DFT results

a-SiN1.333, point defect Ag_{Si}
functional: HSE
remark: this method failed its lab check in oxides; a learned potential made the glass
σ of ε(0/-1) − E_VBM over sites: 0.34 eV
σ of ε(-1/-2) − E_VBM over sites: 0.33 eV
σ of ε(-2/-3) − E_VBM over sites: 0.26 eV
σ of ε(0/-2) − E_VBM over sites: 0.22 eV

Mn3Co4Pb [P4/mmm], fixed Mn3Co4Ge cell
functional: SOGGA
magnetization M: 1.62 μ_B/atom